Simulation summary

| Formula | Space group | Functional | Result |
|---|---|---|---|
| CeLi2K2S4 | C2/m | r2SCAN | magnitude of the Li quadrupole coupling constant 0.041 MHz; highest NQR transition frequency for Li 0.022 MHz; EFG Vzz (Ce) 8.75 ×10²¹ V/m²; ηQ(Ce) 0.07 |
| VCoO4 | C2/m | r2SCAN+U | magnitude of the V quadrupole coupling constant 3.67 MHz; highest NQR transition frequency for V 0.785 MHz |
| RhV2Zr2 | I4/mmm | r2SCAN | magnitude of the V quadrupole coupling constant 2.83 MHz; highest NQR transition frequency for V 0.598 MHz; EFG Vzz (Rh) -5.76 ×10²¹ V/m²; ηQ(Rh) 0.41 |
| Pd2CuTe6 | P-31m | r2SCAN+rVV10 | magnitude of the Pd quadrupole coupling constant 25.2 MHz; highest NQR transition frequency for Pd 7.56 MHz; EFG Vzz (Te) 12.0 ×10²¹ V/m²; ηQ(Te) 0.40 |